DFT results

amorphous Al0.9Ho0.1O1.29N0.14/gallium nitride stack by DFT-r2SCAN (remark: a learned potential made the glass) → density of the insulating layer 3.65 g/cc, insulator's high-frequency relative permittivity ε_∞ 2.95
amorphous B2Hf2O7/SiGe3 stack by DFT-r2SCAN (remark: a learned potential made the glass; this method failed its lab check) → density of the insulating layer 5.603 g/cc, insulator's high-frequency relative permittivity ε_∞ 3.046
amorphous Si0.9Ta0.1O1.49N0.37/gallium nitride stack by DFT-r2SCAN (remark: a learned potential made the glass) → density of the insulating layer 2.939 g/cc, insulator's high-frequency relative permittivity ε_∞ 2.572
amorphous MgO0.73N0.18/silicon stack by DFT-r2SCAN (remark: a learned potential made the glass; this method failed its lab check) → density of the insulating layer 2.819 g/cc, insulator's high-frequency relative permittivity ε_∞ 3.378
amorphous CaxBe1−xO (x = 0.6)/gallium nitride stack by DFT-r2SCAN (remark: a learned potential made the glass) → density of the insulating layer 2.726 g/cc, insulator's high-frequency relative permittivity ε_∞ 3.006
amorphous Mg1O0.73N0.18 on 4H-SiC by DFT-r2SCAN (remark: a learned potential made the glass) → density of the insulating layer 2.82 g/cc, insulator's high-frequency relative permittivity ε_∞ 3.38